r²SCAN+U run on LiMnVO4 (Cmcm) finished: band gap pressure coefficient = -50.3 meV/GPa, computed V(dE_g/dV) = 5.04 eV, computed change in the smallest direct energy gap per unit volumetric strain = 4.41 eV, fractional change in magnetic moment per fractional change in volume = 0.10, bulk modulus −V(∂P/∂V) = 100 GPa